{"compound": "BN", "system": "Ag migration by the interstitial mechanism, zinc-blende, charge 0, unpaired electrons: 1", "method": "DFT (r2SCAN)", "remark": "this method missed its lab check", "ΔEm for three-dimensional migration [eV]": 2.86}
{"compound": "Ni₂RuSe₄", "space_group": "P-1, No. 2", "method": "DFT (r2SCAN)", "volume per atom [Å^3/atom]": 17.3}
{"compound": "monoclinic ReO2", "space_group": "P21/c", "method": "DFT (r2SCAN)", "shear modulus G [GPa]": 122, "modulus of elasticity [GPa]": 312, "transverse contraction ratio": 0.27, "calculated density [g/cc]": 11.1, "inverse volume compressibility [GPa]": 225, "universal anisotropy index (5G_V/GR + KV/KR − 6)": 2.8, "expt.": "density 11.4 g/cm³ (distorted rutile)"}
{"compound": "SrYAgS₃", "space_group": "C2/m, No. 12", "method": "DFT (r2SCAN)", "Vzz(Y) [×10²¹ V/m²]": 0.94, "ηQ(Y)": 0.99}
{"compound": "Ca₄NTe₂", "space_group": "I4/mmm, No. 139", "method": "r2SCAN+rVV10", "shear modulus G [GPa]": 24.7, "modulus of elasticity [GPa]": 63.4, "transverse contraction ratio": 0.28, "calculated density [g/cc]": 3.98, "inverse volume compressibility [GPa]": 48.1, "universal anisotropy index (5G_V/GR + KV/KR − 6)": 0.65}
{"compound": "LaMoF₆", "space_group": "C2/m, No. 12", "method": "r2SCAN+U", "molybdenum site moment [μ_B]": 1.71}
{"compound": "rhombohedral Cs₂O(0001)/cubic BeSe(110)", "method": "r2SCAN+rVV10", "W_sep [J/m^2]": 0.273, "shortest distance across the interface [Å]": 3.80, "interface dipole [eV]": -1.66}
{"compound": "cubic Mg₂Ge(110) deposited on trigonal CuScS₂(11-20)", "method": "r2SCAN+rVV10 with HSE06 band edges", "valence band offset ΔEv (positive if lower in CuScS₂) [eV]": 1.23, "conduction band offset ΔEc (positive if lower in CuScS₂) [eV]": -0.197}